Within DFT (r2SCAN), TmZrSb (space group I4/mmm) is found to have a reflectance (450 nm) of 42 %, a reflectance (550 nm) of 42 %, a reflectance (633 nm) of 42 % and a reflectance (650 nm) of 42 %.